Task: estimate the PBEsol result for WLiAgO$_4$ (space group No. 5) (C2 order).
Answer: volume per atom 13.9 Å3/atom

Q: What does PET-OMat-S (machine-learned potential) give for NiPd3Si8 (space group Pm-3m)?
A: The volume per atom is 15.6 Å3/atom.

Task: estimate the PBEsol result for Hf$_4$SiP (space group No. 97).
Answer: volume per atom 17.7 Å3/atom

Task: estimate the PET-MAD-S 1.6 (machine-learned potential) result for InSc$_2$N$_3$ (space group No. 71) (-0.8% biaxial strain in the (010) plane).
Answer: volume per atom 11.6 Å3/atom

Q: What does r²SCAN+rVV10 give for Cu3AlP2 (space group R3m)?
A: The volume per atom is 16.0 Å3/atom.

Task: estimate the HSE06 result for ScCu2O4 (space group I41/a).
Answer: volume per atom 9.9 Å3/atom

Task: estimate the r2SCAN result for Sn$_4$Na$_8$O$_{11}$ (space group No. 1).
Answer: volume per atom 12.6 Å3/atom

Task: estimate the HISS result for Zn$_2$AuRhPt$_2$ (space group No. 139) (remark: doubtful: it relaxed to a cell whose proportions differ from the given one's by over 8%).
Answer: volume per atom 14.6 Å3/atom

Q: What does optB86b-vdW give for Sn$_3$As$_2$ (space group No. 166)?
A: The volume per atom is 25.8 Å3/atom.

Q: What does r²SCAN+rVV10 give for Mo$_3$Bi$_2$Te$_3$ (space group No. 11)?
A: The volume per atom is 29.9 Å3/atom.

Task: estimate the r2SCAN result for Ir$_3$Ti$_4$ (space group No. 2).
Answer: volume per atom 14.9 Å3/atom

Q: What does LDA give for Nb$_2$HfC$_2$ (space group No. 166)?
A: The volume per atom is 12.9 Å3/atom.